Calculated properties

crystal  symmetry  functional  harmonic heat capacity at 298 K by a learned potential [J/(mol K)]
Sr6In4Pb  P4/mmm  a learned potential, harmonic, at constant volume, on a structure that the potential relaxed and DFT didn't  271